Computed values

tetragonal ZrIrGa₅ (P4/mmm, tetragonal)
functional: r2SCAN meta-GGA
unit-cell volume (Z = 1): 119.1 Å³

YInP2 (P4/mmm)
functional: DFT (PBEsol)
unit-cell volume (Z = 1): 86.63 Å³

Sc3GaAs4 (P3m1)
functional: DFT (PBEsol)
unit-cell volume: 194.6 Å³
number of atoms in the cell: 8

orthorhombic HfTiGe₂O₈ (Imm2, orthorhombic)
functional: HSE06 hybrid DFT
unit-cell volume: 248.4 Å³
number of formula units Z: 2

löllingite (iron diarsenide)
functional: DFT-LDA
unit-cell volume: 86.67 Å³
number of formula units Z: 2

monoclinic PtTi (C2/m, monoclinic)
functional: PET-OMAD-S (machine-learned potential)
unit-cell volume: 122.1 Å³
number of formula units Z: 4

rutile-type zirconium oxide (P4₂/mnm, tetragonal)
functional: PET-OMat-S (machine-learned potential)
unit-cell volume: 78.50 Å³
number of atoms in the cell: 6
volume per atom: 13.08 Å³

Pd2FeAu (P4/mmm)
functional: EAM (force field)
unit-cell volume: 58.05 Å³
number of formula units Z: 1

Cs₂NaSbCl₆ double perovskite
functional: DFT (PBEsol)
unit-cell volume (40 atoms): 1230 Å³

tetragonal NbWO₅ (I4mm, tetragonal)
functional: vdW-DF
unit-cell volume (14 atoms): 266.0 Å³

trigonal stannic selenate (Sn(SeO₄)₂) (P-3, trigonal)
functional: HSEsol
unit-cell volume (11 atoms): 156.8 Å³

BiCoSe (P213)
functional: r²SCAN+rVV10
unit-cell volume: 227.4 Å³
number of atoms in the cell: 12